DFT results

- orthorhombic CdSmCsTe3 (Cmcm): r2SCAN+rVV10 and r2SCAN vibrational frequency with the highest IR intensity 97 cm⁻¹, IR intensity of the most intense mode 287 km/mol, total IR intensity 792 km/mol, wavenumber of the highest-lying longitudinal polar phonon 170 cm⁻¹
- PdAu2F8 (P21/c): r2SCAN and HSE06 vibrational frequency with the highest IR intensity 554 cm⁻¹, IR intensity of the most intense mode 450 km/mol, total IR intensity 2000 km/mol, wavenumber of the highest-lying longitudinal polar phonon 638 cm⁻¹
- tetragonal GaZn2AgTe4 (I-42m): r2SCAN+rVV10 and r2SCAN vibrational frequency with the highest IR intensity 177 cm⁻¹, IR intensity of the most intense mode 346 km/mol, total IR intensity 1032 km/mol, wavenumber of the highest-lying longitudinal polar phonon 220 cm⁻¹